DFT results

We ran rev-vdW-DF2 on Br₆TaTl [F4̄3m, No. 216] and found that its density is 5.18 g/cm3 and its energy relative to competing phases is 30 meV atom⁻¹.
We ran r2SCAN meta-GGA on AsCd₃I₃ [Pm, No. 6] and found that its density is 4.94 g/cm3, its energy relative to competing phases is -13 meV atom⁻¹ and its cohesion energy is 1.96 eV atom⁻¹.
We ran r2SCAN meta-GGA on BRu₃Zr [Pm3̄m, No. 221] and found that its density is 9.74 g/cm3, its cohesion energy is 6.65 eV atom⁻¹ and its electronic DOS g(E_F) is 0.42 per eV per atom.
We ran r²SCAN+rVV10 on chromium thiochloride (CrSCl) [P2/c, No. 13] and found that its density is 3.43 g/cm3, its energy relative to competing phases is 63 meV atom⁻¹ and its cohesion energy is 3.95 eV atom⁻¹.